DFT results

According to r2SCAN meta-GGA, CaNb2B6 in #191 has a unit cell volume of 90.18 Å³ and a number of atoms in the cell of 9. At the r2SCAN meta-GGA level, BiAlO3 in R3m shows a cell volume (hexagonal axes) of 167.7 Å³, a number of formula units Z of 3 and a volume per atom of 11.18 Å³. At the HSE06+D3(BJ) level, Nb4SeS7 in #156 shows a conventional cell volume of 216.6 Å³ and a number of atoms in the cell of 12. According to DFT (PBEsol), Ba3Ca in #25 has a cell volume of 211.3 Å³ and a number of atoms in the cell of 4. At the PET-OMAD-S+D3(BJ) (machine-learned potential) level, Ga3P2As in #44 shows a unit-cell volume (12 atoms) of 243.7 Å³ and a volume per atom of 20.31 Å³. At the DFT (PBEsol) level, AgCuAl6 in Cmmm shows a cell volume V (16 atoms) of 247.8 Å³ and a volume per atom of 15.49 Å³. According to HSE06 hybrid DFT, Cu2Te in #96 (remark: doubtful: it relaxed to a cell whose proportions differ from the given one's by over 8%) has a volume of the unit cell (Z = 4) of 242.3 Å³. At the r2SCAN meta-GGA level, FeNiB in Ima2 shows a volume of the conventional unit cell of 106.7 Å³, a number of formula units Z of 4 and a volume per atom of 8.890 Å³. At the r2SCAN meta-GGA level, BaSrZrS4 in #11 shows a cell volume of 413.5 Å³ and a number of formula units Z of 2. At the r2SCAN meta-GGA level, Pb2YSbO6 in #146 shows a volume of the unit cell (hexagonal axes, 30 atoms) of 437.4 Å³. At the r2SCAN meta-GGA level, Bi5Ru2O12 in #12 shows a conventional cell volume (38 atoms) of 547.2 Å³. At the HSE06 hybrid DFT level, Sc6TaSbO2 in #225 shows a volume of the unit cell of 697.3 Å³ and a number of formula units Z of 4.